Within strained cells' stresses (r²SCAN+rVV10), Y2Te3 (Immm) (temperature: 300, bands: hse06, carriers: electrons, doping: 19) is found to have a longitudinal elastic modulus (AMSET input) of 65 GPa.
Tl<sub>3</sub>PO<sub>4</sub> (P6<sub>3</sub>, hexagonal) was studied in r²SCAN (remark: signs depend on the cell's orientation), where its electronic term of the EO tensor element r<sub>33</sub> equals 2.37 pm/V, its electronic term of the EO tensor element r<sub>51</sub> equals -0.59 pm/V, its electronic term of the EO tensor element r<sub>13</sub> equals -0.62 pm/V and its electronic term of the EO tensor element r<sub>41</sub> equals 0.00 pm/V.
Within r²SCAN, a (010)-oriented Sn<sub>4</sub>AuSb<sub>3</sub> surface (Pmn2<sub>1</sub>, orthorhombic) (t<sub>film</sub> = 8.0 Å) is found to have a mean NN distance of 2.715 Å, a distance between the top and bottom atomic planes of the slab of 5.541 Å and a shortest interatomic distance d<sub>min</sub> of 2.632 Å.
Within r²SCAN, Fe<sub>4</sub>MnSc (F-43m, cubic) is found to have a Sc 3d orbital occupancy per atom of 2.0, a Sc 3d-band center vs. E<sub>F</sub> (occupied states) of -1.56 eV, a Mn 3d orbital occupancy per atom of 5.6, a Mn 3d-band center vs. E<sub>F</sub> (occupied states) of -2.21 eV, a Fe 3d orbital occupancy per atom of 6.8 and a Fe 3d-band center vs. E<sub>F</sub> (occupied states) of -2.02 eV.
Within r²SCAN+rVV10, C<sub>4</sub>H<sub>5</sub>CdN<sub>2</sub>O<sub>4</sub>P (P2<sub>1</sub>/c, monoclinic) is found to have an electron effective mass m* of 5.90 m₀.
Cd4ZnTe5 (R3m) was studied in r²SCAN+rVV10, where its modulus of rigidity (G) equals 15 GPa and its E-modulus equals 40 GPa.
Within r²SCAN, In<sub>4</sub>Pd<sub>2</sub>LaNa (Amm2, orthorhombic) is found to have a magnitude of the La quadrupole coupling constant of 37.2 MHz and a highest zero-field quadrupole resonance frequency of the La nuclei of 7.85 MHz.
Within r²SCAN, V10CuAu (C2/m) is found to have a mean Au–neighbor distance (14 nearest neighbors) of 2.798 Å and a mean Cu–neighbor distance (14 nearest neighbors) of 2.782 Å.